Na3SI in Pm-3m, cubic; PET-OMAD-S (machine-learned potential); unit cell volume (Z = 1): 145.5 Å³; volume per atom: 29.09 Å³
PdKCsGe2 in P-6m2, hexagonal; rev-vdW-DF2; unit-cell volume (Z = 1): 218.2 Å³; volume per atom: 43.63 Å³
TiNa2GeO5 in Ima2, orthorhombic; DFT (r2SCAN); unit cell volume (36 atoms): 419.0 Å³
NiCo2Si6 in P-3m1, trigonal; DFT (PBEsol); cell volume: 113.4 Å³; number of atoms in the cell: 9
rubidium perrhenate in I4_1/amd, tetragonal; DFT (r2SCAN); cell volume (24 atoms): 517.0 Å³
W2CuO6 in Amm2, orthorhombic; DFT (r2SCAN); unit-cell volume (Z = 16): 1956 Å³
RuTa4 in I4/m, tetragonal; DFT (PBEsol); volume of the conventional unit cell: 167.0 Å³; number of atoms in the cell: 10
TaHfScO6 in P4_2nm, tetragonal; DFT (PBEsol); volume of the unit cell: 215.9 Å³; number of atoms in the cell: 18
lead titanium oxide in Amm2, orthorhombic; DFT (PBE); unit-cell volume: 130.6 Å³; number of formula units Z: 2
CsHICl in P4/mbm, tetragonal; r2SCAN+rVV10; unit-cell volume (16 atoms): 557.4 Å³; volume per atom: 34.84 Å³
Y2LuLaO6 in I-42m, tetragonal; DFT (r2SCAN); volume of the conventional unit cell: 294.0 Å³; number of formula units Z: 2
CoV8 in I4/mmm, tetragonal; DFT (r2SCAN); unit cell volume: 230.6 Å³; number of formula units Z: 2; volume per atom: 12.81 Å³